largely disordered Ca3Mo gate electrode on a-ZrO2
functional: DFT (r2SCAN)
remark: a learned potential made the glass; this method failed its lab check
gate electrode EWF: 3.321 eV

Y6SbP3Se2 (C2/m)
functional: DFT (r2SCAN)
Vzz(Sb): 1.37 ×10²¹ V/m²
asymmetry parameter η of the Sb EFG tensor: 0.03
magnitude of the Sb quadrupole coupling constant: 18.0 MHz
highest NQR transition frequency for Sb: 5.39 MHz
Vzz(Se): -1.60 ×10²¹ V/m²
asymmetry parameter η of the Se EFG tensor: 0.80

TaNb2Se6H3 (Cm)
functional: SevenNet-0+D3(BJ) (machine-learned potential)
volume per atom: 18.2 Å3/atom

tetragonal Ba5PtSe4 (I4/mmm, tetragonal)
functional: r2SCAN+rVV10
electron band mass: 0.35 m_0

monoclinic Ag3In (C2/m, monoclinic), gallium dopant on an indium site, on 1 of 8 sublattice sites
functional: DFT (PBEsol)
near-Fermi-level density of states (DOS, window half-width ≈ 0.4 eV): 0.304 states/eV per atom

orthorhombic Mg8In2Ga (Immm, orthorhombic)
functional: DFT (r2SCAN)
bulk elastic modulus: 44 GPa

CsCl-type YTl (Pm-3m, cubic)
functional: DFT (r2SCAN)
distance between the nearest yttrium and thallium atoms: 3.28 angstrom

orthorhombic Zr3SiN (Cmcm, orthorhombic)
functional: PET-OMat-S (machine-learned potential)
bulk elastic modulus: 155 GPa

tetragonal Ba6In2O8(O2) (I4/m, tetragonal)
functional: DFT (r2SCAN)
interband spacing to the next-higher band at the electron band edge: 1.30 eV
minimum VB1–VB2 splitting over states near the VBM: 0.00 eV
hole effective mass in the lightest direction: 8.77 m_0
effective hole mass mh* along the direction of largest mass: 13.9 m_0
abs(Ev↑ − Ev↓): 0.00 eV
energy separation between the highest and second-highest valence bands at the VBM k-point: 0.09 eV

rhombohedral Sc2Fe3Al (R-3m, rhombohedral)
functional: DFT (r2SCAN)
worst-axis ρ0λ: 23.2 ×10⁻¹⁶ Ω m²

hexagonal FeIn2Si (P6_3/mmc, hexagonal)
functional: hybrid DFT (HSE06)
remark: doubtful: it relaxed to a cell whose proportions differ from the given one's by over 8%
enthalpy of formation: 0.29 eV/atom

tetragonal BaMgGaSn2 (I-4m2, tetragonal)
functional: DFT (r2SCAN)
total DOS at the Fermi energy calculated with SOC: 0.50 per eV per atom

monoclinic KSb (P2_1/c, monoclinic), tin dopant on an antimony site, atomic position 4e: 0.32, 0.17, 0.62
functional: r2SCAN+rVV10 with HSE06 band edges
zero-phonon energy for hole capture at a centre of charge -1: 0.74 eV
Franck–Condon relaxation energy on hole trapping by the -1 charge state: 0.14 eV
peak emission energy Eem for hole capture at charge -1 (if radiative): 0.60 eV
spectral width of the emission at T = 300 K (h⁺ capture, initial q = -1): 0.20 eV

rhombohedral Sr3SeF3 (R-3, rhombohedral)
functional: DFT (r2SCAN)
mean Bader atomic volume of strontium: 20.1 Å3
mean Bader atomic volume of selenium: 39.6 Å3
mean Bader atomic volume of fluorine: 17.1 Å3

orthorhombic BaYCuTe2S (Cmcm, orthorhombic), p-type transport
functional: r2SCAN with spin–orbit coupling
remark: The undoped crystal's own electrons and holes change the coefficient by 10 μV/K or more up to 10¹⁹ per cm³ at 900 K, and the second set's often at heavier doping and lower temperature too. Those values hang on the gap, and on giving electrons and holes the same relaxation time. r2SCAN usually makes a gap too narrow. HSE06 gives these bands a gap of 1.06 eV
Seebeck coefficient at 300 K and a carrier concentration of 1e+18 cm⁻³: 420 μV K⁻¹
Seebeck coefficient at 300 K and a carrier concentration of 1e+19 cm⁻³: 233 μV K⁻¹
Seebeck coefficient at 300 K and a carrier concentration of 1e+20 cm⁻³: 103 μV K⁻¹
Seebeck coefficient at 300 K and a carrier concentration of 1e+21 cm⁻³: 34 μV K⁻¹

monoclinic CrP4O11 (P2_1/c, monoclinic)
functional: r2SCAN+U
enthalpy of formation: -2.30 eV/atom

ZrCu2Zn (Fm-3m)
functional: DFT (r2SCAN)
remark: without LO-TO splitting
maximum zone-center phonon frequency (no LO-TO splitting): 224 cm⁻¹

trigonal HfNbMo2N4 (P-3m1, trigonal), ordered P-3m1 structure with 0% unlike-atom pairs
functional: OFR2
near-Fermi-level density of states (DOS, window half-width ≈ 0.4 eV): 0.465 states/eV per atom

cubic Sr3AsBr3 (Pm-3m, cubic)
functional: DFT (PBEsol)
elastic stiffness c44: 13.33 GPa
νH: 0.244
speed of sound (longitudinal, polycrystalline): 3.830 km/s
transverse wave speed cT in a polycrystalline solid: 2.230 km/s
elastic Debye temperature θD: 227.8 K

Sr(OH)Cl (P63mc)
functional: DFT (r2SCAN)
maximum phonon frequency: 3769 cm⁻¹
average phonon frequency ⟨ω⟩: 555 cm⁻¹
ΘD from the first moment of the phonon DOS: 1064 K
widest gap in the phonon density of states: 3087 cm⁻¹
zero-point vibrational energy: 103.1 meV/atom
specific isochoric heat capacity cv at T = 298 K: 0.552 J/(g K)

tetragonal NiPt6Ga (P4/mmm, tetragonal)
functional: DFT (r2SCAN)
Vzz(Ni): 1.38 ×10²¹ V/m²
asymmetry parameter η of the Ni EFG tensor: 0.75
magnitude of the Ni quadrupole coupling constant: 5.40 MHz
highest NQR transition frequency for Ni: 2.94 MHz
Vzz(Ga): 0.53 ×10²¹ V/m²

trigonal Ba3Ta2MoO9 (P-3m1, trigonal)
functional: r2SCAN+U
log-log slope of magnetic moment versus volume: 0.58
bulk modulus (K): 175 GPa

Ag6ZnGa (P-6m2)
functional: PBEsol+SOC
remark: doubtful: the k-mesh, or the interpolation on it, may be too coarse
near-Fermi-level density of states (DOS, window half-width ≈ 0.2 eV): 0.295 states/eV per atom

tetragonal MgIr4B4 (P4_2/n, tetragonal)
functional: DFT (r2SCAN)
colour parameter L*: 71
color coordinate a*: 1
CIELAB b*: -1
metric chroma C*ab: 2